DFT results

Lu<sub>3</sub>Y<sub>13</sub>O<sub>24</sub> in C2, no. 5; DFT-r2SCAN (remark: signs depend on the cell's orientation); ions' part of the Pockels coefficient (r12) 0.17 pm/V; ions' part of the Pockels coefficient (r32) -0.08 pm/V; ions' part of the Pockels coefficient (r61) 0.09 pm/V; ions' part of the Pockels coefficient (r43) -0.06 pm/V; ions' part of the Pockels coefficient (r22) 0.04 pm/V; ions' part of the Pockels coefficient (r41) -0.03 pm/V
BaSrMgAs2 in Cmc21; r2SCAN and r2SCAN+rVV10 (remark: signs depend on the cell's orientation); ions' part of the Pockels coefficient (r33) -2.39 pm/V; ions' part of the Pockels coefficient (r23) 1.27 pm/V; ions' part of the Pockels coefficient (r42) 0.62 pm/V; ions' part of the Pockels coefficient (r13) 0.22 pm/V; ions' part of the Pockels coefficient (r51) -0.02 pm/V
silicon(IV) selenide (SiSe<sub>2</sub>) in I-42d, no. 122; r2SCAN and r2SCAN+rVV10 (remark: signs depend on the cell's orientation); ions' part of the Pockels coefficient (r41) -0.89 pm/V; ions' part of the Pockels coefficient (r63) -0.43 pm/V